Computed values

When Nd2Co2In in Cmmm is calculated with DFT-r2SCAN, the degree of cancellation of the positive thermal expansivity contribution by negative-γ phonon modes at room temperature (r2SCAN meta-GGA) is 0.00 % and the α_V/3 at room temperature (r2SCAN, full QHA) is 12.4 10⁻⁶/K.
We ran DFT-r2SCAN on Sc2InAl2 in P4/mbm and found that its degree of cancellation of the positive thermal expansivity contribution by negative-γ phonon modes at room temperature (r2SCAN meta-GGA) is 0.00 % and its α_V/3 at room temperature (r2SCAN, full QHA) is 13.4 10⁻⁶/K.